DFT results

We ran r2SCAN on AlRh₂Y₆ [Immm, No. 71] and found that its energy above hull (E_hull) is 5 meV per atom, its cohesion energy is 4.93 eV per atom, its DOS at the Fermi level is 0.73 per eV per atom, its unenhanced Sommerfeld coefficient γ is 15.57 mJ/(mol K²) and its density ρ is 5.50 g/cm³.

We ran r2SCAN on TiSbS₂ [R3̄m, No. 166] and found that its energy above hull (E_hull) is 100 meV per atom, its cohesion energy is 4.31 eV per atom, its DOS at the Fermi level is 0.49 per eV per atom, its unenhanced Sommerfeld coefficient γ is 4.64 mJ/(mol K²), its density ρ is 4.63 g/cm³ and its formation energy E_f calculated with spin–orbit coupling (SOC) is -1.024 eV per atom.